DFT results

| crystal | space group | functional | calculated VBM–CBM gap [eV] |
|---|---|---|---|
| SnCs2BrCl3I2 | No. 42 | HSE06 hybrid DFT | 2.1 |